First-principles data

compound; space group; case; functional; E_vac − E_VBM [eV]
Ba2Ru7O18; P-1; (010) surface, ending in half a plane of RuO2 over O, from the bulk band edges; DFT (r2SCAN); 5.6